At the r2SCAN+U level, Co1 O4 P1 in C222_1 shows a net moment of 0.00 μB per formula unit.
According to r²SCAN, NaTl-type NaIn has a magnetic moment per formula unit of 0.00 μB.